Simulation summary

HSE06 run on Bi₂FeCrO₆ (bismuth iron chromium oxide) [R3], wavelength: 193 finished: real part of the complex refractive index at 193 nm from HSE06 bands = 2.74, HSE06 birefringence at 193 nm = 0.003